Computed values

r2SCAN+U+rVV10 predicts that C2H7FeO8P in P21/c has an elastic constant (C11) of 76.9 GPa, an elastic constant (C12) of 23.9 GPa, an elastic constant (C13) of 28.7 GPa, an elastic constant (C22) of 104 GPa, an elastic constant (C23) of 42.5 GPa and an elastic constant (C33) of 83.8 GPa.
r2SCAN gives orthorhombic MnFe<sub>3</sub> in #25 a density of 7.20 g/cm³.
r2SCAN predicts that monoclinic Ca<sub>2</sub>NiC<sub>2</sub> in #15 has a resistivity times mean free path along worst axis of 63.5 ×10⁻¹⁶ Ω m².
r2SCAN predicts that orthorhombic Zr<sub>5</sub>Co<sub>6</sub>Zn in #71 has a site moments (Zn) of -0.04 μB.
r2SCAN gives orthorhombic ordered Sn<sub>0.375</sub>Ge<sub>0.625</sub> in #40 a density of 5.48 g/cm³, an energy above competing phases of 37 meV/atom, a cohesive energy of 3.61 eV/atom and a states at Fermi level of 0.01 per eV per atom.
r2SCAN predicts that Ag9BS6 in P1 has a shear modulus of 14.5 GPa, a Young's modulus of 40.1 GPa, a Poisson ratio of 0.38, a density of 6.51 g/cm³, a hydrostatic bulk modulus of 56.4 GPa and a universal anisotropy index of 0.27.
HSE06 predicts that orthorhombic TaRuSe<sub>4</sub> in #31 has a sizes of the largest moments within atomic spheres (Ru) of 0.64 μB.
HSE06 predicts that rhombohedral AlSiS in #166 has a calculated least direct gap of 2.16 eV and a calculated band gap with spin-orbit coupling of 1.48 eV.
r2SCAN predicts that SmMoO4F in P21/c has a hole mass (at 21° from [101]) of 2.7 m_e, a hole mass (along b) of 3.4 m_e and a hole mass (at 6° from [10−1]) of 30 m_e.
r2SCAN+rVV10 with HSE06 band edges predicts that Co incorporated on the Ge sublattice (Co<sub>Ge</sub>) in tetragonal ordered HgGe<sub>0.5</sub>Si<sub>0.5</sub>As<sub>2</sub> in #82 (remark: further charges may be stable) has a unpaired electrons (charge -1) of 2.
PBEsol gives the (010) surface of TiNbAl6 in C2/m (9.5 Å film) a density of states within about 0.2 eV of the Fermi level of 0.608 states/eV per atom.
r2SCAN predicts that HfZr2Pd in P4/mmm has a permittivity at 633 nm (ε1) of -9.9 and a permittivity at 633 nm (ε2) of 26.
HISS gives tetragonal CsF<sub>2</sub> in #139 a lowest optical phonon at the zone centre (negative if imaginary) of 114.1 cm⁻¹.
r2SCAN+rVV10 predicts that C14H20N2O2 in P21 has an energy above hull of 153 meV/atom, a cohesive energy of 4.65 eV/atom and a density of 1.37 g/cm³.
r2SCAN gives 193Ir Mössbauer spectroscopy of monoclinic Cr<sub>3</sub>Ir<sub>7</sub> in #12 a mean isomer shift against Ir metal of 0.72 mm/s.
r2SCAN gives rhombohedral Ba<sub>3</sub>Dy<sub>4</sub>O<sub>9</sub> in #155 (remark: 4f levels left out) an energy above hull of 21 meV/atom and a density of 7.35 g/cm³.